Computed values

double perovskite O6ScSr2Ta (P2_1/c, no. 14) / r²SCAN (remark: without LO-TO splitting) / highest phonon wavenumber at q = 0 (without LO–TO splitting) 832 cm-1
Se3TeW2 (P3m1, no. 156) / the RPA on the volume (on r2SCAN's orbitals) / V0 (RPA) 21.79 Å³/atom
SmCrO3 (Pnma) / r²SCAN / volumetric mass density 7.37 g/cc / formation energy with respect to competing phases -99 meV per atom [measured: density = 7.352 g/cm³ (perovskite, from unit-cell volume)]
AsCr2IrO8 (Cmmm, no. 65) / HSE06 (remark: doubtful) / magnetic moment per atom 0.33 μB/atom
InN4ScY2 (Pmm2, no. 25) / GGA-PBEsol / computed band gap 0.75 eV
C4H10CaN2O5 (P-1, no. 2) / r2SCAN+rVV10 / electric field gradient Vzz at Ca -1.65 ×10²¹ V/m² / η of the EFG at Ca 0.91 / magnitude of the Ca quadrupole coupling constant 1.62 MHz / highest nuclear quadrupole resonance frequency of calcium 0.317 MHz
MoO3 (Pc, no. 7), T = 600 K / r²SCAN / intragrain lattice thermal conductivity along a for a grain size of 100 nm 2.2 W/m-K / lattice thermal conductivity along the b axis within a single 100 nm grain 2.6 W/m-K / c-axis κph within one 100 nm crystallite 2.6 W/m-K
CoFe3 (P2/m, no. 10) / r²SCAN / bare intraband plasma frequency ħω_p 6.33 eV / smallest eigenvalue of the unscreened plasma frequency tensor 6.17 eV / lowest-energy plasmon 7.04 eV / −Re(ε)/Im(ε) at a wavelength of 633 nm 0.13 / percentage of solar radiation absorbed by an opaque slab 37 % / light transmittance τv of a 10 nm layer 23 %
AlBaIn2 (Cmcm, no. 63) / r²SCAN / bare intraband plasma frequency ħω_p 3.79 eV / smallest eigenvalue of the unscreened plasma frequency tensor 2.93 eV / lowest-energy plasmon 10.32 eV / percentage of solar radiation absorbed by an opaque slab 40 % / light transmittance τv of a 10 nm layer 16 % / hyperbolic spectral bandwidth Δ(ħω) 0.00 eV
O3SiZn (C2/m, no. 12) / mBEEF (remark: doubtful: it includes the strain energy of another functional's geometry) / ΔEf -2.27 eV/atom [measured: O3SiZn (phase not stated): formation enthalpy = -1262 kJ/mol]
Er2B2O5Cl2 (Pbam) / r2SCAN shifted to the HSE06 gap (remark: 4f levels left out) / lowest photon energy with direct absorption coefficient α_dir ≥ 1 μm⁻¹ 7.01 eV / computed blueshift of the absorption onset from the bandgap 0.39 eV / lowest photon energy with direct absorption coefficient α_dir ≥ 10 μm⁻¹ 7.38 eV / absorption coefficient at 589 nm from direct transitions 0.00 per μm / ideal solar cell efficiency for a 0.5 μm thick absorber with direct absorption only 0.0 %
Al4HfSc3 (Pmma, no. 51) / r²SCAN / average net Bader charge per Sc atom 1.27 e / average net Bader charge per Hf atom 0.45 e / average net Bader charge per Al atom -1.06 e